DFT results

With HSE06, we obtain for Cd3ZnSe3Te [Cm] (+1.5% uniaxial strain along [100], other dimensions held) a min. optical phonon freq. at Γ (imag. as negative) of 34.65 cm^-1.
Calculations on TiAlTa2C4 [P2/m] with PBEsol yield a min. optical phonon freq. at Γ (imag. as negative) of 100.3 cm^-1, an electron-phonon mass enhancement parameter λ of 0.448 and a mean free path of electrons at 300 K of 7.886 nm.
Calculations on CH4 (methane) [I-43m] (at 1 GPa) with vdW-DF-C09 yield a min. optical phonon freq. at Γ (imag. as negative) of 282.8 cm^-1.
With SevenNet-l3i5 (machine-learned potential), we obtain for BaAu2Ga [R-3m] a min. optical phonon freq. at Γ (imag. as negative) of 52.41 cm^-1.
With r2SCAN, we obtain for Mg2HgZn2Se5 [I-4m2] (at 1.5 GPa) a min. optical phonon freq. at Γ (imag. as negative) of 23.53 cm^-1, a mean clamped-ion dielectric constant of 6.028 and a directionally averaged long-wavelength refractive index of 2.455.
Calculations on matlockite-type BaFCl with r2SCAN+D4 yield a min. optical phonon freq. at Γ (imag. as negative) of 82.41 cm^-1, a mean clamped-ion dielectric constant of 2.828, a directionally averaged long-wavelength refractive index of 1.682 and an optical anisotropy Δn (ne − no) of -0.012. Measurements on BaFCl (P4/nmm) find a refractive index of 1.64 (tetragonal, single value).
With PET-OMat-S (machine-learned potential), we obtain for PtCuGa4 [P4/mmm] a min. optical phonon freq. at Γ (imag. as negative) of 74.68 cm^-1.
With r2SCAN, we obtain for wurtzite aluminium phosphide (-0.8% biaxial strain in the (0001) plane) a min. optical phonon freq. at Γ (imag. as negative) of 111.1 cm^-1, an orientation-averaged phonon thermal conductivity at 300 K of 101.3 W/m-K, a phonon thermal conductivity κph in the plane normal to c at 300 K of 103.8 W/m-K, a c-axis component of the lattice thermal conductivity tensor at 300 K of 96.23 W/m-K and a mean κ_lat of the monoisotopic crystal at T = 300 K of 101.3 W/m-K. In experiments on unstrained AlP (cubic, F-43m), the thermal conductivity is 92 W/(m K). In experiments on unstrained AlP (zincblende, F-43m), the thermal conductivity is 90 W/(m K) (298 K) and the thermal conductivity is 0.9 W/(cm K).
Calculations on BaGeTeO6 [P-6c2] with SevenNet-l3i5 (machine-learned potential) yield a min. optical phonon freq. at Γ (imag. as negative) of 52.21 cm^-1.
With EAM (force field), we obtain for hcp aluminium [P63/mmc] (+1.6% uniaxial strain along [0001]) a min. optical phonon freq. at Γ (imag. as negative) of 126.7 cm^-1.
Calculations on NaAlSiSe4 [I-4] with HSE06 yield a min. optical phonon freq. at Γ (imag. as negative) of 62.94 cm^-1.
With PET-MAD-S 1.6+D3(BJ) (machine-learned potential), we obtain for CdHg2Zn3Se6 [P3m1] a min. optical phonon freq. at Γ (imag. as negative) of 16.72 cm^-1.
With HSE06, we obtain for BaTaN2 [R-3m] a min. optical phonon freq. at Γ (imag. as negative) of 66.42 cm^-1.
With PBEsol, we obtain for TiMoCu [P4/nmm] a min. optical phonon freq. at Γ (imag. as negative) of 119.0 cm^-1, a phonon-limited in-plane resistivity ρab at 300 K of 10.76 uOhm cm, a c-axis electron-phonon resistivity at 300 K of 18.54 uOhm cm, an electron-phonon mass enhancement parameter λ of 0.255 and a mean free path of electrons at 300 K of 9.950 nm.
Calculations on Cu2CdGeTe4 [I-42m] (at 2 GPa) with MACE-MPA-0+D3(BJ) (machine-learned potential) yield a min. optical phonon freq. at Γ (imag. as negative) of 32.95 cm^-1.
With PBEsol, we obtain for BaPt4Cd [F-43m] a min. optical phonon freq. at Γ (imag. as negative) of 62.56 cm^-1.